First-principles data

[r2SCAN+rVV10] YInGa2Br6 (R3): electron density of states mass = 5.2 m_e, effective density of conduction states at 300 K = 2.9e+20 per cm³, distance to the next conduction band = 0.09 eV, hole mass = 1.2 m_e, hole density of states mass = 1.6 m_e, effective density of valence states at 300 K = 5e+19 per cm³
[r2SCAN meta-GGA] La2RhPt3Zn4 (P-4m2): bulk modulus = 117 GPa
[DFT-LDA] LaAu2Al (R-3m): lowest optical phonon at the zone centre (negative if imaginary) = 84.31 cm⁻¹
[r2SCAN meta-GGA] BaAc2ZnO5 (I4/mcm): energy above hull = 0.0 meV/atom, cohesive energy = 5.76 eV/atom, density = 8.25 g/cm³, formation energy with spin-orbit coupling = -3.007 eV/atom
[HSE06 hybrid DFT] Cs2Cu3HgF12 (C2/m): calculated band gap = 0.0 eV
[r2SCAN meta-GGA] La2Fe2Ga (Immm): formation energy = -0.1 eV/atom
[r2SCAN meta-GGA] MgNiRhGa (F-43m): mean Bader basin volume (Mg) = 4.9 Å³, mean Bader basin volume (Ni) = 14.7 Å³, mean Bader basin volume (Rh) = 20.3 Å³, mean Bader basin volume (Ga) = 13.2 Å³
[HSE06 + SOC] KAsOF4 (P21/c), positive charge carriers (holes) (remark: The holes are so heavy that they may hop rather than move in bands, which the calculation assumes): Seebeck coefficient at 900 K (doping 1e+18 per cm³) = 853 μV/K, Seebeck coefficient at 900 K (doping 1e+19 per cm³) = 655 μV/K, Seebeck coefficient at 900 K (doping 1e+20 per cm³) = 456 μV/K, Seebeck coefficient at 900 K (doping 1e+21 per cm³) = 259 μV/K
[r2SCAN+rVV10] GeNbSe (C2/m): net magnetic moment = 0.0 μB/atom
[r2SCAN with HSE06 band edges] SrSiO3 (Pm-3m), Si vacancy, in the growth that favours it most: formation energy with Fermi level in mid gap = 1.10 eV
[r2SCAN + SOC] VMo2S4 (C2/m): magnetic anisotropy constant = 0.51 MJ/m³, magnetic anisotropy energy = 0.37 meV per magnetic atom
[DFT (PBEsol)] TaRu3AlZn (I4/mmm): density of states within about 0.4 eV of the Fermi level = 0.638 states/eV per atom, shear modulus (Hill average) = 108.6 GPa, Young's modulus (Hill average) = 281.9 GPa, highest zone-centre vibration of the computed cell = 323.8 cm⁻¹, Poisson's ratio (Hill average) = 0.298, longitudinal speed of sound in a polycrystal = 5.761 km/s
[r2SCAN meta-GGA] La2Ni3AgGe4 (P-4m2): plasma frequency = 4.48 eV, rms Fermi velocity = 5.32 ×10⁵ m/s, resistivity times mean free path = 13.3 ×10⁻¹⁶ Ω m², lowest plasma frequency = 3.62 eV, highest plasma frequency = 4.86 eV, resistivity times mean free path along best axis = 11.2 ×10⁻¹⁶ Ω m²
[r2SCAN meta-GGA] AgRuO3 (R-3c): electron density of states mass = 13 m_e, effective density of conduction states at 300 K = 1.2e+21 per cm³, distance to the next conduction band of its spin = 0.00 eV, hole mass = 1.4 m_e, hole density of states mass = 4.1 m_e, effective density of valence states at 300 K = 2.1e+20 per cm³
[r2SCAN meta-GGA] ScMnPd2 (P4/mmm): largest atomic moment = 4.23 μB, magnetisation = 0.00 T, size of the spin polarisation at Fermi level = 0.00 %, lead of parallel spins over the best other order = -15 meV per magnetic atom
[r2SCAN+U and HSE06] Y3WO7 (C2221): static dielectric constant = 50
[HSEsol] MgAg2SnSe4 (I-42m), -0.5% biaxial strain in the (100) plane: lowest optical phonon at the zone centre (negative if imaginary) = 37.66 cm⁻¹
[r2SCAN meta-GGA] La2Co17 (R-3m): density = 8.49 g/cm³, cohesive energy = 4.63 eV/atom, states at Fermi level = 0.95 per eV per atom
[r2SCAN+U+rVV10] TiW2O7 (P21): formation energy = -2.5 eV/atom
[r2SCAN meta-GGA] AgAlO2 (Pna21): mean electron effective mass = 0.39 m_e
[r2SCAN+rVV10] C14H13BN6ORuS (P-1): energy above hull = 294 meV/atom, cohesive energy = 5.08 eV/atom, density = 1.79 g/cm³
[r2SCAN meta-GGA] VPt7 (Fm-3m): density = 19.39 g/cm³, mean distance to the nearest neighbour = 2.778 Å, lattice constant a = 7.857 Å, mean distance from the V site to its 12 nearest neighbours = 2.778 Å
[r2SCAN meta-GGA] LuRuGe (Pnma): net magnetic moment = 0.0 μB/atom
[HSE06 hybrid DFT] zircon-type terbium phosphate, Tb(i) center (remark: 4f levels left out): transition level above valence band (+3/+1) = 4.04 eV, transition level below conduction band (+3/+1) = 3.84 eV, transition level above valence band (+1/-1) = 5.34 eV, transition level below conduction band (+1/-1) = 2.54 eV, transition level above valence band (-1/-3) = 6.36 eV
[r2SCAN+rVV10 with HSE06 band edges] MgAl2S4 (R-3m), interstitial Al, in the growth that favours it most (remark: further charges may be stable): formation energy with Fermi level in mid gap = 1.22 eV
[r2SCAN+U] BiMnO(AsO4) (P-1), (001) surface, ending in half a plane of O over Mn: empty surface states below conduction bottom = 0.11 eV, tensile surface stress averaged over directions = -0.5 N/m
[r2SCAN meta-GGA] La2AgZn3In4 (P-4m2): absorption of a small sphere in water (400 to 700 nm) = 15 μm²/μm³, absorption of a small sphere in water (700 to 1350 nm) = 5.4 μm²/μm³
[TASK] HfGeC6 (P63mc): calculated excess of the least direct gap over the band gap in TASK = 0.02 eV
[r2SCAN meta-GGA] La5Ni2Pd5 (C2/m) (remark: metallic, and in good metals electrons carry most of the heat): bulk over shear modulus = 5.04, longitudinal sound speed = 3.49 km/s, transverse sound speed = 1.38 km/s, mean sound speed = 1.56 km/s, Debye temperature = 164 K, minimum lattice thermal conductivity = 0.43 W/(m K)
[r2SCAN meta-GGA] CoNi2B (Cmcm): absorption of a small sphere in water (400 to 700 nm) = 18 μm²/μm³, absorption of a small sphere in water (700 to 1350 nm) = 4.3 μm²/μm³
[r2SCAN with HSE06 band edges] Ag3Cu3P2S8 (P1), Cd(Ag) center, Wyckoff position 1a (0.01, 0.47, 0.74) (remark: further charges may be stable): emission width at 300 K (hole capture at charge -1) = 0.41 eV
[r2SCAN meta-GGA] Be2(BO3)(OH) (Pbca): energy above hull = 0.0 meV/atom, cohesive energy = 5.97 eV/atom, density = 2.38 g/cm³; vs lab value: density = 2.35 g/cm³ (hambergite, specific gravity)